Calculated properties

Ho2NiGe6 (Amm2, No. 38) by DFT-r2SCAN -> rigidity modulus 64.4 GPa, Young's modulus E 157 GPa, transverse contraction ratio 0.22, mass per unit volume 8.08 g cm⁻³, bulk modulus 92.9 GPa, A^U 0.05
GaS monolayer/Ag(110) interface by r2SCAN+rVV10 -> unrelaxed W_sep 0.509 J m⁻², interlayer distance 2.56 Å, work function Φ of the contact 4.15 eV
C6H3Cl2OTl (P21/c, No. 14) by r2SCAN+rVV10 -> Pugh's ratio B/G 2.57, longitudinal acoustic velocity 2.51 km/s, vt 1.27 km/s, Debye-averaged speed of sound 1.43 km/s, Debye characteristic temperature 176 K, κ_min 0.48 W m⁻¹ K⁻¹
Ce3CoAlS7 (P63) by PBEsol+U -> ε∞ 7.87, ionic dielectric constant ε_ion 10.0, RI 2.81, linear birefringence 0.052, below-bandgap Fresnel reflectance 0.225, electronic part of the polarisability (αel) 43.0 Å³ per formula unit
HfGeTe (P4/nmm, No. 129) by HSE06 with spin–orbit coupling -> undoped thermopower S at 900 K with relaxation time inversely proportional to the DOS 16 uV/K
C3H9ClOPdS (P21/c, No. 14) by r2SCAN with spin–orbit coupling -> electronic band gap at the r2SCAN+SOC level 2.98 eV
C16H11FO4 (P-1, No. 2) by r2SCAN+rVV10 -> 2p-projected electron count per F site in the occupied bands 5.3, normalized first moment of the occupied F 2p projected density of states about the VBM -6.37 eV
Ba2OsHO6 (Cm, No. 8), neutral oxygen vacancy defect (site 1 of 5), 30-atom cell, chemical potentials of the pure elements by DFT-HSE06 (remark: not the ground state; doubtful: it includes the strain energy of another functional's geometry) -> formation energy E_f 3.32 eV